WV2SiGe5 [P1] was studied in vdW-DF3-opt1 (remark: doubtful: it includes the strain energy of another functional's geometry), where its energy of mixing from V2WSi6 and V2WGe6 in the C222 structure equals 15.34 meV/atom.
Within r²SCAN+U, FeZrF6 [Immm] is found to have a Neel temperature of 1.8 K, a mean field temperature of 4.0 K and a Curie Weiss temperature of -5.0 K.
Within r²SCAN, PdRuTa2 [P4/mmm] is found to have a mean Bader basin volume (Ta) of 14.3 Å³, a mean Bader basin volume (Ru) of 17.1 Å³ and a mean Bader basin volume (Pd) of 18.4 Å³.
Zr incorporated on the Bi sublattice in Bi6TeO12 [R-3] (1 in 12) was studied in HSE, where its substitution energy equals -5.46 eV.